Calculated properties

* NiSe6Cl2 (space group P-1): r2SCAN+rVV10 magnetic moment 0.00 μB per formula unit
* Ba3Ga4Ge2H4 (space group P3m1): r²SCAN net moment 0.00 μB/formula unit